Formula	Space group	Functional	Result
Ba3CrTi2O9	C2/m	r²SCAN+U	band gap pressure coefficient -4.2 meV/GPa; calculated dE_g/d ln V 0.73 eV; calculated volume deformation potential of the minimum direct band gap 0.73 eV; volume dependence of the magnetic moment, ∂ln m/∂ln V 0.63; modulus of hydrostatic compression 174 GPa
Na3CoO2	P42/mnm	DFT-r2SCAN	band gap pressure coefficient 12.7 meV/GPa; calculated dE_g/d ln V -0.55 eV; calculated volume deformation potential of the minimum direct band gap -0.55 eV; volume dependence of the magnetic moment, ∂ln m/∂ln V 0.05; modulus of hydrostatic compression 43.6 GPa
CuAsF5	C2/c	r²SCAN+rVV10	band gap pressure coefficient -69.4 meV/GPa; calculated dE_g/d ln V 1.73 eV; calculated volume deformation potential of the minimum direct band gap 1.55 eV; volume dependence of the magnetic moment, ∂ln m/∂ln V -0.05; modulus of hydrostatic compression 24.9 GPa
ZrVO4F	C2/m	DFT-r2SCAN	band gap pressure coefficient 12.9 meV/GPa; calculated dE_g/d ln V -1.64 eV; calculated volume deformation potential of the minimum direct band gap -2.08 eV; modulus of hydrostatic compression 127 GPa
Rb2Sc2PaS6	C2/m	r²SCAN+rVV10	band gap pressure coefficient -68.3 meV/GPa; calculated dE_g/d ln V 2.73 eV; calculated volume deformation potential of the minimum direct band gap 2.29 eV; volume dependence of the magnetic moment, ∂ln m/∂ln V 0.19; modulus of hydrostatic compression 40.0 GPa
ordered In1.5Al0.5O3	R-3	DFT-r2SCAN	band gap pressure coefficient 38.5 meV/GPa; calculated dE_g/d ln V -6.96 eV; calculated volume deformation potential of the minimum direct band gap -6.27 eV; modulus of hydrostatic compression 181 GPa
glaserite-type rubidium lutetium double phosphate	-	DFT-r2SCAN	band gap pressure coefficient 109 meV/GPa; calculated dE_g/d ln V -6.13 eV; calculated volume deformation potential of the minimum direct band gap -6.77 eV; modulus of hydrostatic compression 56.4 GPa
Ba2CaIrO6	Fm-3m	DFT-r2SCAN	band gap pressure coefficient -9.8 meV/GPa; calculated dE_g/d ln V 1.20 eV; calculated volume deformation potential of the minimum direct band gap 1.10 eV; volume dependence of the magnetic moment, ∂ln m/∂ln V 0.15; modulus of hydrostatic compression 122 GPa
RbAuSe	Cmcm	r²SCAN+rVV10	band gap pressure coefficient 1.9 meV/GPa; calculated dE_g/d ln V -0.04 eV; calculated volume deformation potential of the minimum direct band gap -0.99 eV; modulus of hydrostatic compression 18.0 GPa
magnesium pyroborate	P21/c	DFT-r2SCAN	band gap pressure coefficient 62.0 meV/GPa; calculated dE_g/d ln V -7.67 eV; calculated volume deformation potential of the minimum direct band gap -7.68 eV; modulus of hydrostatic compression 124 GPa
BaMg3(CO3)4	R32	DFT-r2SCAN	band gap pressure coefficient 16.0 meV/GPa; calculated dE_g/d ln V -1.49 eV; calculated volume deformation potential of the minimum direct band gap -2.02 eV; modulus of hydrostatic compression 93.0 GPa
Mn3F8·12H2O	P-1	r²SCAN+U+rVV10	band gap pressure coefficient -159 meV/GPa; calculated dE_g/d ln V 4.36 eV; calculated volume deformation potential of the minimum direct band gap 4.32 eV; volume dependence of the magnetic moment, ∂ln m/∂ln V 0.02; modulus of hydrostatic compression 27.3 GPa
lithium trisilicate	Pbcm	DFT-r2SCAN	band gap pressure coefficient 45.9 meV/GPa; calculated dE_g/d ln V -3.40 eV; calculated volume deformation potential of the minimum direct band gap -2.91 eV; modulus of hydrostatic compression 74.1 GPa
barium carbide	C2/c	DFT-r2SCAN	band gap pressure coefficient -115 meV/GPa; calculated dE_g/d ln V 4.56 eV; calculated volume deformation potential of the minimum direct band gap 4.11 eV; modulus of hydrostatic compression 39.8 GPa
potassium bismuthate	Pn-3	DFT-r2SCAN	band gap pressure coefficient 63.4 meV/GPa; calculated dE_g/d ln V -4.10 eV; calculated volume deformation potential of the minimum direct band gap -4.10 eV; modulus of hydrostatic compression 64.7 GPa
TiV2O7	Pa-3	DFT-r2SCAN	band gap pressure coefficient 24.8 meV/GPa; calculated dE_g/d ln V -1.68 eV; calculated volume deformation potential of the minimum direct band gap -1.34 eV; modulus of hydrostatic compression 67.9 GPa